First-principles data

[r2SCAN meta-GGA] L10 TiGa [P4/mmm], +1.2% uniaxial strain along [001]: D(E) averaged from about 0.2 eV below to about 0.2 eV above EF = 0.610 states/eV per atom, mean magnitude of the group velocity on the Fermi surface = 4.730 10⁵ m/s, E_strained − E_unstrained = 0.795 meV/atom, uniaxial stress (+ tensile, − compressive) = 1.744 GPa